formula & space group & theory & result \\
\hline
Ni$_4$In & Imma, no. 74 & r2SCAN+rVV10 & unit-cell volume (Z = 4) 243.9 Å³; volume per atom 12.19 Å³ \\
Cd4SSe2Te & I-42m & HISS+SOC & conventional cell volume 463.7 Å³; number of formula units Z 2 \\
CaTiO$_3$ (calcium titanium oxide) & R$\bar{3}$, no. 148 & rigid-ion Morse (force field) & cell volume (hexagonal axes, 30 atoms) 370.7 Å³; volume per atom 12.36 Å³ \\
Au$_4$PO$_4$I & C2/m, no. 12 & r²SCAN & conventional cell volume (Z = 2) 342.8 Å³; volume per atom 17.14 Å³ \\
HfTeO5 & C2/c & r²SCAN & conventional cell volume 349.4 Å³; number of atoms in the cell 28; volume per atom 12.48 Å³ \\
Au$_4$PdIn & C2/m, no. 12 & HSE06 & cell volume 211.2 Å³; number of atoms in the cell 12 \\
ordered MgSe$_{0.5}$Te$_{0.5}$ & R$\bar{3}$m, no. 166 & WC & cell volume (hexagonal axes) 282.2 Å³; number of atoms in the cell 12 \\
Ga$_2$SeTe$_2$ & R$\bar{3}$m, no. 166 & LDA & unit-cell volume (hexagonal axes) 357.7 Å³; number of atoms in the cell 15 \\